Simulation summary

Nb4InGaB2 (P-6m2), Zn substituting for Ga, 1 in 4 / PET-OMat-S (machine-learned potential) / substitutional energy 0.9 eV
Ag6TeF12 (R-3) / DFT (r2SCAN) / absolute value of the spin moment μS at the Ag site (SOC included) 0.20 μB / total spin mag. moment incl. SO coupling 1.93 μB per formula unit
cubic SrPd2(100)/orthorhombic K2Se3(010) interface / r²SCAN+rVV10 (remark: this method failed a lab check: work of separation) / work of separation W_sep 1.94 J/m^2
C12H6N4O2Zn (Pc) / r²SCAN+rVV10 / elastic constant C46 -11.3 GPa